DFT results

Task: estimate the PBEsol result for MoTiGeC3 (P3m1, #156).
Answer: unit-cell volume 149.6 Å³ and number of formula units Z 2

Task: estimate the r²SCAN+U+rVV10 result for V3Tl5Cl12 (P-62m, #189).
Answer: unit-cell volume 530.0 Å³ and number of atoms in the cell 20

Task: estimate the r2SCAN result for Al3IrMg2 (P6_3/mmc, #194).
Answer: unit-cell volume 199.3 Å³, number of formula units Z 2 and volume per atom 16.61 Å³

Q: What does PET-MAD-S 1.6 (machine-learned potential) give for ordered Hf0.5Zr0.5O2 (P4/mmm, #123)?
A: The unit-cell volume (6 atoms) is 65.07 Å³ and the volume per atom is 10.85 Å³.

Q: What does PBE give for HfCs2PAs (Immm, #71)?
A: The unit-cell volume (Z = 2) is 410.3 Å³.

Q: What does r²SCAN+SOC give for Al2RuTi3N2 (P3m1, #156)?
A: The unit-cell volume (Z = 1) is 104.6 Å³.

Q: What does r²SCAN+rVV10 give for C7H6O4S3 (P21/c)?
A: The unit-cell volume (80 atoms) is 926.4 Å³.

Q: What does PBE give for B1 YP?
A: The unit-cell volume is 181.9 Å³, the number of atoms in the cell is 8 and the volume per atom is 22.74 Å³.

Q: What does MACE-MPA-0 (machine-learned potential) give for HfVSe4 (Cmmm)?
A: The unit-cell volume is 287.3 Å³ and the number of atoms in the cell is 12.

Task: estimate the HSE06 result for Sr3Na3AsSb2 (P-62m, #189).
Answer: unit-cell volume (9 atoms) 274.1 Å³

Q: What does r2SCAN give for Sr2PdPuO6 (R-3)?
A: The unit-cell volume (hexagonal axes, Z = 3) is 415.8 Å³ and the volume per atom is 13.86 Å³.

Q: What does rev-vdW-DF2 give for ordered GeS0.25Se0.75 (Pm, #6)?
A: The unit-cell volume is 182.0 Å³ and the number of atoms in the cell is 8.

Task: estimate the r2SCAN result for Hf3Nb5C7N (Amm2).
Answer: unit-cell volume (32 atoms) 370.5 Å³

Q: What does r2SCAN give for CuFeLa2N (P4/mmm, #123)?
A: The unit-cell volume is 100.9 Å³ and the number of atoms in the cell is 5.

Task: estimate the PBE result for NbIrSi (F-43m).
Answer: unit-cell volume 210.0 Å³ and number of formula units Z 4

Task: estimate the HSE06 result for Nb4Co3RuAl2 (C2).
Answer: unit-cell volume (20 atoms) 291.7 Å³